DFT results

ordered Cd₀.₆Zn₀.₄Se₀.₆S₀.₂Te₀.₂ (Cm), +1% [010] uniaxial strain
functional: Stillinger-Weber (force field)
lowest optical-branch frequency at the BZ center (negative for an imaginary mode): 60.07 cm⁻¹

TiTeSe₂S₂ (P1̄), +3.6% (100) biaxial strain
functional: r²SCAN+D3(BJ)
lowest optical-branch frequency at the BZ center (negative for an imaginary mode): -64.66 cm⁻¹

Ga₂SbN₂As (P3m1)
functional: DFT (PBEsol)
lowest optical-branch frequency at the BZ center (negative for an imaginary mode): 70.62 cm⁻¹

AlZnNi₃Sr (P2/m)
functional: DFT (PBEsol)
lowest optical-branch frequency at the BZ center (negative for an imaginary mode): 115.5 cm⁻¹
electron-phonon coupling constant λ: 0.272
electron mean free path (EMFP) at 300 K: 8.142 nm

IrMo₅ (Amm2)
functional: PET-OMat-S (machine-learned potential)
lowest optical-branch frequency at the BZ center (negative for an imaginary mode): -141.3 cm⁻¹

Ru2AlSi (Fm-3m), +0.5% uniaxial strain along [110]
functional: r2SCAN meta-GGA
lowest optical-branch frequency at the BZ center (negative for an imaginary mode): 203.7 cm⁻¹

AlNi₄Ru₂Ge₅ (I4/mmm)
functional: r2SCAN meta-GGA
lowest optical-branch frequency at the BZ center (negative for an imaginary mode): -40.36 cm⁻¹

MgSiF₆ (Fm3̄m)
functional: SevenNet-0 (machine-learned potential)
lowest optical-branch frequency at the BZ center (negative for an imaginary mode): -59.66 cm⁻¹

K₂Cs₂OBr₂ (I4/mmm)
functional: r2SCAN meta-GGA
lowest optical-branch frequency at the BZ center (negative for an imaginary mode): 33.35 cm⁻¹

CuSr (Cmcm)
functional: r2SCAN meta-GGA
lowest optical-branch frequency at the BZ center (negative for an imaginary mode): 95.07 cm⁻¹
electron-phonon coupling constant λ: 0.228
electron mean free path (EMFP) at 300 K: 12.34 nm

AgCl₃ (R3̄m)
functional: DFT-LDA
remark: doubtful: it relaxed to a cell whose proportions differ from the given one's by over 8%
lowest optical-branch frequency at the BZ center (negative for an imaginary mode): 80.98 cm⁻¹

Ir₂CaGe₂ (I4/mmm)
functional: DFT (PBEsol)
lowest optical-branch frequency at the BZ center (negative for an imaginary mode): 116.3 cm⁻¹

PdFe₄V (F4̄3m), in the unit cell of NbFe₄Pd
functional: MACE-MPA-0 (machine-learned potential)
lowest optical-branch frequency at the BZ center (negative for an imaginary mode): 136.7 cm⁻¹

Cu3MoN4 (Pmn21)
functional: PET-OMat-S (machine-learned potential)
lowest optical-branch frequency at the BZ center (negative for an imaginary mode): 77.24 cm⁻¹

YNaSSe (R3m)
functional: r2SCAN meta-GGA
lowest optical-branch frequency at the BZ center (negative for an imaginary mode): 124.0 cm⁻¹

BaO₄Br₂ (Ccce)
functional: HSE06+D3
lowest optical-branch frequency at the BZ center (negative for an imaginary mode): 60.40 cm⁻¹